Simulation summary

r²SCAN predicts that Li3Be3As2P [Cmme] has a B_0 of 59 GPa.